First-principles data

Formula; Symmetry; Method; Result
Mn2Hg2SeTe3; No. 156; PET-OMat-S (machine-learned potential); "unit cell volume 263.2 Å³; number of formula units Z 1"
WHfS2Te2; P3m1; rVV10; unit cell volume (Z = 1) 144.9 Å³